{"compound": "InGaS3", "space_group": "P61", "method": "DFT-r2SCAN", "mean Bader basin volume (In) [Å³]": 17.4, "mean Bader basin volume (Ga) [Å³]": 12.5, "mean Bader basin volume (S) [Å³]": 29.9}
{"compound": "BaFeN2", "space_group": "No. 64", "method": "DFT-r2SCAN", "mean Bader basin volume (Ba) [Å³]": 24.1, "mean Bader basin volume (Fe) [Å³]": 9.0, "mean Bader basin volume (N) [Å³]": 15.1}
{"compound": "TiMn2AlC2", "space_group": "No. 194", "method": "DFT-r2SCAN", "mean Bader basin volume (Ti) [Å³]": 7.8, "mean Bader basin volume (Mn) [Å³]": 11.2, "mean Bader basin volume (Al) [Å³]": 14.5, "mean Bader basin volume (C) [Å³]": 10.4}
{"compound": "Ba8NiAu2", "space_group": "No. 12", "method": "r²SCAN+rVV10", "mean Bader basin volume (Ba) [Å³]": 51.1, "mean Bader basin volume (Ni) [Å³]": 38.8, "mean Bader basin volume (Au) [Å³]": 47.4}
{"compound": "Na4AgAuAs2", "space_group": "No. 12", "method": "DFT-r2SCAN", "mean Bader basin volume (Na) [Å³]": 10.3, "mean Bader basin volume (Ag) [Å³]": 27.9, "mean Bader basin volume (Au) [Å³]": 32.5, "mean Bader basin volume (As) [Å³]": 39.5}
{"compound": "BaSrLa2Ir", "space_group": "P4/mmm", "method": "DFT-r2SCAN", "mean Bader basin volume (Ba) [Å³]": 44.9, "mean Bader basin volume (Sr) [Å³]": 26.0, "mean Bader basin volume (La) [Å³]": 44.1, "mean Bader basin volume (Ir) [Å³]": 44.8}
{"compound": "Cu5Ge", "space_group": "R32", "method": "DFT-r2SCAN", "mean Bader basin volume (Cu) [Å³]": 11.5, "mean Bader basin volume (Ge) [Å³]": 14.4}
{"compound": "LaNi6Ga4", "space_group": "P-6m2", "method": "DFT-r2SCAN", "mean Bader basin volume (La) [Å³]": 20.0, "mean Bader basin volume (Ni) [Å³]": 13.4, "mean Bader basin volume (Ga) [Å³]": 13.6}
{"compound": "LaTi4N6", "space_group": "No. 63", "method": "DFT-r2SCAN", "mean Bader basin volume (La) [Å³]": 16.2, "mean Bader basin volume (Ti) [Å³]": 7.6, "mean Bader basin volume (N) [Å³]": 12.3}
{"compound": "Ba2Ga2Sn3", "space_group": "No. 12", "method": "DFT-r2SCAN", "mean Bader basin volume (Ba) [Å³]": 29.4, "mean Bader basin volume (Ga) [Å³]": 24.7, "mean Bader basin volume (Sn) [Å³]": 36.6}
{"compound": "C14H11LiO4", "space_group": "No. 2", "method": "r²SCAN+rVV10", "mean Bader basin volume (Li) [Å³]": 3.1, "mean Bader basin volume (H) [Å³]": 6.2, "mean Bader basin volume (C) [Å³]": 10.3, "mean Bader basin volume (O) [Å³]": 16.6}
{"compound": "SrLaPd2", "space_group": "No. 38", "method": "DFT-r2SCAN", "mean Bader basin volume (Sr) [Å³]": 19.8, "mean Bader basin volume (La) [Å³]": 24.9, "mean Bader basin volume (Pd) [Å³]": 30.5}
{"compound": "Zr2AlGe3", "space_group": "Amm2", "method": "DFT-r2SCAN", "mean Bader basin volume (Zr) [Å³]": 14.9, "mean Bader basin volume (Al) [Å³]": 13.4, "mean Bader basin volume (Ge) [Å³]": 21.9}
{"compound": "Sc2MnCuC", "space_group": "No. 123", "method": "DFT-r2SCAN", "mean Bader basin volume (Sc) [Å³]": 11.2, "mean Bader basin volume (Mn) [Å³]": 15.7, "mean Bader basin volume (Cu) [Å³]": 25.5, "mean Bader basin volume (C) [Å³]": 14.1}
{"compound": "Ga3Cl7 (trigallium heptachloride)", "space_group": "No. 33", "method": "r²SCAN+rVV10", "mean Bader basin volume (Ga) [Å³]": 15.6, "mean Bader basin volume (Cl) [Å³]": 31.0}
{"compound": "Ca3Cu2Au9", "space_group": "No. 71", "method": "DFT-r2SCAN", "mean Bader basin volume (Ca) [Å³]": 13.6, "mean Bader basin volume (Cu) [Å³]": 13.4, "mean Bader basin volume (Au) [Å³]": 23.8}
{"compound": "YCr6Ge6", "space_group": "Amm2", "method": "DFT-r2SCAN", "mean Bader basin volume (Y) [Å³]": 14.8, "mean Bader basin volume (Cr) [Å³]": 12.2, "mean Bader basin volume (Ge) [Å³]": 19.6}
{"compound": "LaRhBi2", "space_group": "No. 15", "method": "r²SCAN+rVV10", "mean Bader basin volume (La) [Å³]": 24.0, "mean Bader basin volume (Rh) [Å³]": 21.7, "mean Bader basin volume (Bi) [Å³]": 30.4}
{"compound": "Sr2Zn7In", "space_group": "No. 115", "method": "DFT-r2SCAN", "mean Bader basin volume (Sr) [Å³]": 19.6, "mean Bader basin volume (Zn) [Å³]": 20.6, "mean Bader basin volume (In) [Å³]": 25.5}
{"compound": "AgZnPO4 (silver zinc phosphate)", "space_group": "No. 4", "method": "DFT-r2SCAN", "mean Bader basin volume (Ag) [Å³]": 20.2, "mean Bader basin volume (Zn) [Å³]": 10.5, "mean Bader basin volume (P) [Å³]": 2.8, "mean Bader basin volume (O) [Å³]": 14.8}
{"compound": "RbTlAgCl3", "space_group": "No. 11", "method": "r²SCAN+rVV10", "mean Bader basin volume (Rb) [Å³]": 27.4, "mean Bader basin volume (Tl) [Å³]": 30.1, "mean Bader basin volume (Ag) [Å³]": 20.5, "mean Bader basin volume (Cl) [Å³]": 32.0}
{"compound": "La5Y3O12", "space_group": "No. 24", "method": "DFT-r2SCAN", "mean Bader basin volume (La) [Å³]": 19.8, "mean Bader basin volume (Y) [Å³]": 13.4, "mean Bader basin volume (O) [Å³]": 16.8}
{"compound": "OsO4 (osmium(VIII) oxide)", "space_group": "No. 121", "method": "r²SCAN+rVV10", "mean Bader basin volume (Os) [Å³]": 11.9, "mean Bader basin volume (O) [Å³]": 15.8}
{"compound": "LaPd4P2", "space_group": "P42/mnm", "method": "DFT-r2SCAN", "mean Bader basin volume (La) [Å³]": 20.0, "mean Bader basin volume (Pd) [Å³]": 16.2, "mean Bader basin volume (P) [Å³]": 16.1}
{"compound": "Fe11InO16", "space_group": "No. 63", "method": "r²SCAN+U", "mean Bader basin volume (Fe) [Å³]": 8.6, "mean Bader basin volume (In) [Å³]": 13.9, "mean Bader basin volume (O) [Å³]": 12.5}
{"compound": "Pt14CuIn", "space_group": "No. 38", "method": "DFT-r2SCAN", "mean Bader basin volume (Pt) [Å³]": 15.9, "mean Bader basin volume (Cu) [Å³]": 10.6, "mean Bader basin volume (In) [Å³]": 12.6}
{"compound": "C16H12FeN6S4", "space_group": "P21/c", "method": "r²SCAN+rVV10", "mean Bader basin volume (Fe) [Å³]": 9.4, "mean Bader basin volume (C) [Å³]": 10.7, "mean Bader basin volume (N) [Å³]": 17.5, "mean Bader basin volume (H) [Å³]": 5.4, "mean Bader basin volume (S) [Å³]": 28.6}
{"compound": "NiRu4Ga5", "space_group": "P4/mmm", "method": "DFT-r2SCAN", "mean Bader basin volume (Ni) [Å³]": 12.3, "mean Bader basin volume (Ru) [Å³]": 16.1, "mean Bader basin volume (Ga) [Å³]": 11.0}
{"compound": "Zr3RhPt2Al3", "space_group": "No. 189", "method": "DFT-r2SCAN", "mean Bader basin volume (Zr) [Å³]": 13.8, "mean Bader basin volume (Rh) [Å³]": 30.3, "mean Bader basin volume (Pt) [Å³]": 29.8, "mean Bader basin volume (Al) [Å³]": 9.0}
{"compound": "LaAg5Ga2", "space_group": "No. 71", "method": "DFT-r2SCAN", "mean Bader basin volume (La) [Å³]": 24.0, "mean Bader basin volume (Ag) [Å³]": 20.5, "mean Bader basin volume (Ga) [Å³]": 17.1}
{"compound": "Ag2S", "space_group": "P212121", "method": "DFT-r2SCAN", "mean Bader basin volume (Ag) [Å³]": 17.4, "mean Bader basin volume (S) [Å³]": 20.0}
{"compound": "Tl6Ge2O7", "space_group": "No. 147", "method": "DFT-r2SCAN", "mean Bader basin volume (Tl) [Å³]": 34.1, "mean Bader basin volume (Ge) [Å³]": 8.3, "mean Bader basin volume (O) [Å³]": 15.7}